Bi4V2O11 [Cm]
functional: DFT (r2SCAN)
⟨ħω_LO⟩: 47 meV

Tb3CuSnS7 [P63]
functional: DFT (r2SCAN)
⟨ħω_LO⟩: 32 meV

tetragonal AgBaFSe [P4/nmm]
functional: DFT (r2SCAN)
⟨ħω_LO⟩: 25 meV

hexagonal magnesium boron nitride (Mg3BN3) [P6_3/m]
functional: DFT (r2SCAN)
⟨ħω_LO⟩: 80 meV

cubic Co2Se4Zn [Fd-3m]
functional: DFT (r2SCAN)
⟨ħω_LO⟩: 20 meV

Y3ONSe2 [C2/m]
functional: DFT (r2SCAN)
⟨ħω_LO⟩: 42 meV

tetragonal CuNaSe [P4/nmm]
functional: DFT (r2SCAN)
⟨ħω_LO⟩: 21 meV

Sc2SeS2 [Immm]
functional: DFT (r2SCAN)
⟨ħω_LO⟩: 43 meV